Computed values

Calculations on BaNiN (Pnma) (double counting: fixed, bands: r2scan, kelvin: 600) with r2SCAN+DMFT at 600 K with a fixed double counting yield a magnetic ions' share of the states at the poorer edge of the gap by DMFT, taken as 0 if there is no gap or a wide band sets it of 0.00 %.

With r2SCAN+DMFT at 600 K with a fixed double counting, we obtain for Ti8C3N2 (C2/m, #12) a magnetic ions' share of the states at the poorer edge of the gap by DMFT, taken as 0 if there is no gap or a wide band sets it of 0.00 %.

With r2SCAN+DMFT at 600 K with a fixed double counting, we obtain for Mn4CoSiB2 (I4/mcm) (double counting: fixed, kelvin: 600) a magnetic ions' share of the states at the poorer edge of the gap by DMFT, taken as 0 if there is no gap or a wide band sets it of 0.00 %.

With PBEsol+DMFT at 600 K with a fixed double counting, we obtain for ordered FeGa0.25Al0.75 (Im-3m, #229) (double counting: fixed, bands: pbesol, kelvin: 600) a magnetic ions' share of the states at the poorer edge of the gap by DMFT, taken as 0 if there is no gap or a wide band sets it of 0.00 %.

Calculations on tetrataenite (FeNi) with r2SCAN+DMFT at 600 K with a fixed double counting yield a magnetic ions' share of the states at the poorer edge of the gap by DMFT, taken as 0 if there is no gap or a wide band sets it of 0.00 % and a mean lasting moment of the Fe atoms by DMFT of 2.00 μB.

Calculations on orthorhombic CrVO4 (Cmcm) with PBEsol+DMFT at 600 K yield a magnetic ions' share of the states at the poorer edge of the gap by DMFT, taken as 0 if there is no gap or a wide band sets it of 26 %.

Calculations on La2TiN3 (Immm, #71) with PBEsol+DMFT at 600 K with a fixed double counting yield a magnetic ions' share of the states at the poorer edge of the gap by DMFT, taken as 0 if there is no gap or a wide band sets it of 0.00 %.

With PBEsol+DMFT at 600 K, we obtain for Ti2GaN (P6_3/mmc, #194) a magnetic ions' share of the states at the poorer edge of the gap by DMFT, taken as 0 if there is no gap or a wide band sets it of 0.00 %.

With r2SCAN+DMFT at 600 K with a fixed double counting, we obtain for Fe8Al (R-3, #148) (double counting: fixed, bands: r2scan, kelvin: 600) a magnetic ions' share of the states at the poorer edge of the gap by DMFT, taken as 0 if there is no gap or a wide band sets it of 0.00 % and a mean lasting moment of the Fe atoms by DMFT of 1.68 μB.

With PBEsol+DMFT at 600 K, we obtain for Ti8N5 (R-3m, #166) (double counting: following, bands: pbesol, kelvin: 600) a magnetic ions' share of the states at the poorer edge of the gap by DMFT, taken as 0 if there is no gap or a wide band sets it of 0.00 %.

Calculations on Hf2Nb2Mn6GaAl (R3m, #160) with r2SCAN+DMFT at 600 K with a fixed double counting yield a magnetic ions' share of the states at the poorer edge of the gap by DMFT, taken as 0 if there is no gap or a wide band sets it of 0.00 %.

With r2SCAN+DMFT at 600 K with a fixed double counting, we obtain for La4Mn3AlSi4B12 (C222, #21) (double counting: fixed, kelvin: 600) a magnetic ions' share of the states at the poorer edge of the gap by DMFT, taken as 0 if there is no gap or a wide band sets it of 0.00 %.